{"formula": "Ho2SiO5", "sg": "P2_1/c, #14", "xc": "r²SCAN", "electron density of states mass [m_e]": 0.65, "effective density of conduction states at 300 K [per cm³]": 1.3e+19, "distance to the next conduction band [eV]": 0.32}
{"formula": "GdBi3V4O16 (gadolinium bismuth vanadium oxide)", "sg": "C222, #21", "xc": "r²SCAN", "electron density of states mass [m_e]": 8.1, "effective density of conduction states at 300 K [per cm³]": 5.7e+20, "distance to the next conduction band of its spin [eV]": 0.04, "distance to the conduction bottom of the other spin [eV]": 0.00, "hole mass [m_e]": 1.8, "hole density of states mass [m_e]": 3.3}